Simulation summary

compound; symmetry; functional; total spin moment [μB/formula unit]
Ca6SnN2Se; P4/mmm; DFT (r2SCAN); 0.00